Formula	Space group	Case	Method	Surface energy per unit area [J m-2]
SrGaGe(10-14)	P63/mmc	GaGe termination above GaGe and 4 Sr	DFT (r2SCAN)	0.59
Sr2Mn(PO4)(P2O7)	P21/c	(0 1 0) face, Sr (out of SrMnPO3) termination above O, O (out of PO3), O, PO2 (out of PO3), MnPO (out of SrMnPO) and 2 O	r²SCAN+U	0.66